| Compound | Space group | Method | Total magnetic moment per formula unit [μB] |
|---|---|---|---|
| monoclinic PbI2 | No. 12 | r2SCAN+rVV10 | 0.00 |
| SnWO4 | Pnna | LDA | 0.00 |
| delafossite AuAlO2 | No. 166 | r2SCANh | 0.00 |
| tetragonal FePd6Ga | No. 123 | r2SCAN | 4.74 |